Calculated properties

β-ruthenium tetraphosphide | RPBE | volume of the conventional unit cell: 240.5 Å³ | number of atoms in the cell: 15
cesium lanthanum iodide CsLaI4 (space group Cmc21) | r2SCAN+rVV10 | cell volume V: 1208 Å³ | number of atoms in the cell: 24
Cu-Zn compound CuZn2 (space group Cmcm) | r2SCAN+rVV10 | cell volume V: 152.6 Å³ | number of formula units Z: 4
BaZnAsF (space group P4/nmm) | r2SCAN+rVV10 | unit cell volume (8 atoms): 168.3 Å³ | volume per atom: 21.04 Å³
GeClF3 (space group P21) | r2SCAN+rVV10 | unit cell volume: 179.3 Å³ | number of formula units Z: 2
HfSi5C6 (space group R3) | rMS-RPBEl | unit cell volume (hexagonal axes, Z = 3): 406.0 Å³ | volume per atom: 11.28 Å³
MnCr2S4 (space group C2/m) | DFT (PBEsol) | conventional cell volume (Z = 2): 221.1 Å³ | volume per atom: 15.80 Å³
ScRu2Si2 (space group I4/mmm) | DFT (r2SCAN) | unit cell volume: 156.7 Å³ | number of atoms in the cell: 10
iridium vanadium oxide Ir3VO6 (space group R3) | rev-vdW-DF2 | conventional cell volume (hexagonal axes): 326.8 Å³ | number of atoms in the cell: 30
Ba3In2AsP3 (space group Cm) | DFT (r2SCAN) | volume of the conventional unit cell (Z = 2): 548.5 Å³ | volume per atom: 30.47 Å³
Nb2NiSe2S4 (space group C2/m) | r2SCAN+rVV10 | unit cell volume (Z = 2): 364.3 Å³ | volume per atom: 20.24 Å³
tantalum vanadium aluminum boride TaVAl2B8 (space group Pmma) | DFT (r2SCAN) | unit cell volume (24 atoms): 204.0 Å³